Simulation summary

In3AlO6 (space group R-3, No. 148), interstitial H, in the growth regime where the defect forms most readily / r2SCAN with HSE06 band edges / defect formation energy at the valence band maximum (q = +1): -1.58 eV / defect formation energy at the valence band maximum (q = 0): 1.72 eV
α-Ga2O3, interstitial H, in the growth regime where the defect forms most readily / r2SCAN with HSE06 band edges / defect formation energy at the valence band maximum (q = +1): -1.76 eV / defect formation energy at the valence band maximum (q = 0): 2.85 eV / defect formation energy at the valence band maximum (q = -1): 7.84 eV
Mg6SeS5 (space group C2/m, No. 12), antisite Se on the S sublattice, 4g site at (0, 0.33, 0), under growth conditions most favorable to the defect / r2SCAN with HSE06 band edges / defect formation energy at the valence band maximum (q = +2): 0.43 eV / defect formation energy at the valence band maximum (q = +1): -0.20 eV / defect formation energy at the valence band maximum (q = 0): 0.03 eV
Sc3In3ZrSe8 (space group R-3m, No. 166), interstitial H, in the growth regime where the defect forms most readily / r2SCAN+rVV10 with HSE06 band edges / defect formation energy at the valence band maximum (q = 0): 1.41 eV / defect formation energy at the valence band maximum (q = -1): 1.41 eV
AgMg2InS4 (space group I-42m, No. 121), antisite Ag on the Mg sublattice, in the growth regime where the defect forms most readily / r2SCAN with HSE06 band edges / defect formation energy at the valence band maximum (q = 0): 0.69 eV / defect formation energy at the valence band maximum (q = -1): 1.83 eV
Ca2HfZrO6 (space group P21/c, No. 14), Zr-site vacancy, in the growth regime where the defect forms most readily / r2SCAN with HSE06 band edges / defect formation energy at the valence band maximum (q = +4): 1.29 eV / defect formation energy at the valence band maximum (q = +3): 3.09 eV / defect formation energy at the valence band maximum (q = +1): 5.62 eV / defect formation energy at the valence band maximum (q = 0): 7.11 eV / defect formation energy at the valence band maximum (q = -1): 9.23 eV / defect formation energy at the valence band maximum (q = -2): 11.19 eV
Bi2Se2S (space group R3m, No. 160), F-on-Se substitution, lattice site 3a (0 0 0.39), growth environment most favourable for its incorporation / r2SCAN+rVV10 with HSE06 band edges / defect formation energy at the valence band maximum (q = +1): -0.16 eV / defect formation energy at the valence band maximum (q = 0): 0.95 eV
Ca2BiO2(AsO4) (space group Cmc21, No. 36), antisite Bi on the Ca sublattice, in the growth regime where the defect forms most readily / r2SCAN with HSE06 band edges (remark: further charges may be stable) / defect formation energy at the valence band maximum (q = +1): -1.98 eV / defect formation energy at the valence band maximum (q = 0): 1.51 eV / defect formation energy at the valence band maximum (q = -1): 4.30 eV
CsSbPo2 (space group P21/c), interstitial Cs, in the growth that favours it most / r2SCAN+rVV10 with HSE06 band edges / defect formation energy at the valence band maximum (q = +1): 0.69 eV / defect formation energy at the valence band maximum (q = 0): 1.43 eV / defect formation energy at the valence band maximum (q = -1): 2.41 eV
Mg2HgCdS4 (space group I-42m, No. 121), S-site vacancy, in the growth regime where the defect forms most readily / r2SCAN with HSE06 band edges (remark: further charges may be stable) / defect formation energy at the valence band maximum (q = +2): -0.34 eV / defect formation energy at the valence band maximum (q = +1): 1.42 eV / defect formation energy at the valence band maximum (q = 0): 2.12 eV
Ge2TeSe (space group R3m, No. 160), F-on-Te substitution, in the growth regime where the defect forms most readily / r2SCAN+rVV10 with HSE06 band edges / defect formation energy at the valence band maximum (q = +1): 1.76 eV / defect formation energy at the valence band maximum (q = 0): 1.05 eV / defect formation energy at the valence band maximum (q = -1): 1.07 eV
Cu2CdGeTe2Se2 (space group Fmm2, No. 42), Te-site vacancy, in the growth regime where the defect forms most readily / r2SCAN+rVV10 with HSE06 band edges (remark: further charges may be stable) / defect formation energy at the valence band maximum (q = 0): 1.48 eV
olivine-type MgAl2S4, antisite S on the Al sublattice, 4c site (0.41, 0.25, 0.91), most favorable growth conditions for this defect / r2SCAN with HSE06 band edges / defect formation energy at the valence band maximum (q = +3): 0.02 eV / defect formation energy at the valence band maximum (q = +2): 0.19 eV / defect formation energy at the valence band maximum (q = +1): 0.47 eV / defect formation energy at the valence band maximum (q = 0): 1.88 eV / defect formation energy at the valence band maximum (q = -1): 3.95 eV
MgZn2Te3 (space group Cc, No. 9), Te-site vacancy, lattice site 4a (0.37 0.24 0.63), growth environment most favourable for its incorporation / r2SCAN+rVV10 with HSE06 band edges (remark: further charges may be stable) / defect formation energy at the valence band maximum (q = +2): 0.36 eV / defect formation energy at the valence band maximum (q = +1): 1.79 eV / defect formation energy at the valence band maximum (q = 0): 2.64 eV
SiSe2 (space group P21/c, No. 14), Br-on-Se substitution, Wyckoff site 4e at 0.49, 0.19, 0.73, growth conditions giving the lowest defect formation energy / r2SCAN+rVV10 with HSE06 band edges / defect formation energy at the valence band maximum (q = +1): -0.29 eV / defect formation energy at the valence band maximum (q = 0): 1.66 eV / defect formation energy at the valence band maximum (q = -1): 3.76 eV / defect formation energy at the valence band maximum (q = -2): 7.05 eV / defect formation energy at the valence band maximum (q = -3): 10.66 eV
Ca3AlP3 (space group Pnma, No. 62), P-site vacancy, 4c site (0.24, 0.25, 0.63), most favorable growth conditions for this defect / r2SCAN with HSE06 band edges (remark: further charges may be stable) / defect formation energy at the valence band maximum (q = +3): -0.90 eV / defect formation energy at the valence band maximum (q = +2): -0.63 eV / defect formation energy at the valence band maximum (q = +1): -0.09 eV / defect formation energy at the valence band maximum (q = 0): 1.45 eV
BaZn2Si2O7 (space group Cmcm, No. 63), K-on-Ba substitution, in the growth regime where the defect forms most readily / r2SCAN with HSE06 band edges (remark: further charges may be stable) / defect formation energy at the valence band maximum (q = 0): 1.64 eV / defect formation energy at the valence band maximum (q = -1): 2.84 eV
Mg3SeS2 (space group Immm, No. 71), F-on-S substitution, in the growth regime where the defect forms most readily / r2SCAN with HSE06 band edges (remark: further charges may be stable) / defect formation energy at the valence band maximum (q = +1): -1.33 eV / defect formation energy at the valence band maximum (q = -1): 5.27 eV
MoS2 (space group P63/mmc, No. 194), Nb-on-Mo substitution, in the growth regime where the defect forms most readily / r2SCAN+rVV10 with HSE06 band edges (remark: further charges may be stable; The perfect crystal gains by a distortion that a defect or a carrier set off in another calculation, so it is probably unstable at 0 K, and these numbers are for the undistorted form) / defect formation energy at the valence band maximum (q = +1): 0.78 eV / defect formation energy at the valence band maximum (q = 0): 0.42 eV / defect formation energy at the valence band maximum (q = -1): 0.86 eV
ZrSnF6 (space group P2/c), S on F's site, site 4g at 0.24 0.31 0.42, in the growth that favours it most / r2SCAN+rVV10 with HSE06 band edges (remark: further charges may be stable) / defect formation energy at the valence band maximum (q = 0): 2.49 eV / defect formation energy at the valence band maximum (q = -1): 4.42 eV
ScSbSe3 (space group R3m), Se vacancy, site 3a at 0 0 0.82, in the growth that favours it most / r2SCAN+rVV10 with HSE06 band edges (remark: further charges may be stable) / defect formation energy at the valence band maximum (q = +2): 1.01 eV / defect formation energy at the valence band maximum (q = +1): 1.41 eV / defect formation energy at the valence band maximum (q = -2): 1.24 eV
CaCdSn2Se4 (space group P2/m, No. 10), Dy-on-Ca substitution, in the growth regime where the defect forms most readily / r2SCAN+rVV10 with HSE06 band edges / defect formation energy at the valence band maximum (q = +1): -0.32 eV / defect formation energy at the valence band maximum (q = 0): -0.05 eV
SrC2O2N2 (space group R3c, No. 161), F-on-O substitution, Wyckoff site 18b, x = 0.17, y = 0.42, z = 0.54, at equilibrium with the host's decomposition phases / r2SCAN with HSE06 band edges (remark: further charges may be stable) / defect formation energy at the valence band maximum (q = +1): -0.35 eV / defect formation energy at the valence band maximum (q = 0): 2.84 eV / defect formation energy at the valence band maximum (q = -1): 5.77 eV
CdSiAsP (space group I212121, No. 24), O-on-P substitution, in the growth regime where the defect forms most readily / r2SCAN with HSE06 band edges (remark: further charges may be stable) / defect formation energy at the valence band maximum (q = +1): 1.10 eV / defect formation energy at the valence band maximum (q = 0): 2.54 eV / defect formation energy at the valence band maximum (q = -1): 3.81 eV
B-Ta2O5, interstitial As, in the growth regime where the defect forms most readily / r2SCAN with HSE06 band edges (remark: further charges may be stable) / defect formation energy at the valence band maximum (q = -1): 8.65 eV / defect formation energy at the valence band maximum (q = -2): 13.48 eV / defect formation energy at the valence band maximum (q = -3): 18.39 eV
ZrGeTe4 (space group Cmc21, No. 36), interstitial H, in the growth regime where the defect forms most readily / r2SCAN+rVV10 with HSE06 band edges / defect formation energy at the valence band maximum (q = +1): 1.42 eV / defect formation energy at the valence band maximum (q = -1): 1.85 eV
La2Pd2O5 (space group P42/m, No. 84), La-site vacancy, in the growth regime where the defect forms most readily / r2SCAN with HSE06 band edges (remark: further charges may be stable) / defect formation energy at the valence band maximum (q = -2): 5.77 eV / defect formation energy at the valence band maximum (q = -3): 6.83 eV
AgZn2GaSe4 (space group I-42m, No. 121), F-on-Se substitution, in the growth regime where the defect forms most readily / r2SCAN with HSE06 band edges / defect formation energy at the valence band maximum (q = +1): 0.52 eV / defect formation energy at the valence band maximum (q = 0): 2.27 eV / defect formation energy at the valence band maximum (q = -1): 3.32 eV
MgAl2Se4 (space group R-3m, No. 166), Be-on-Al substitution, in the growth regime where the defect forms most readily / r2SCAN+rVV10 with HSE06 band edges (remark: further charges may be stable) / defect formation energy at the valence band maximum (q = 0): 0.51 eV / defect formation energy at the valence band maximum (q = -1): 1.12 eV
AuPS4 (space group P-1, No. 2), Br-on-S substitution, 2i site, fractional coordinates 0.33, 0.97, 0.83, growth regime where this defect forms most readily / r2SCAN+rVV10 with HSE06 band edges / defect formation energy at the valence band maximum (q = +1): 0.72 eV / defect formation energy at the valence band maximum (q = 0): 1.51 eV / defect formation energy at the valence band maximum (q = -1): 2.97 eV
Cu2HgGeTe2Se2 (space group C2), Sb on Ge's site, in the growth that favours it most / r2SCAN+rVV10 with HSE06 band edges / defect formation energy at the valence band maximum (q = +1): 0.64 eV / defect formation energy at the valence band maximum (q = 0): 1.05 eV
ThOSe (space group P4/nmm, No. 129), F-on-Se substitution, in the growth regime where the defect forms most readily / r2SCAN with HSE06 band edges / defect formation energy at the valence band maximum (q = +1): -1.40 eV / defect formation energy at the valence band maximum (q = 0): 0.20 eV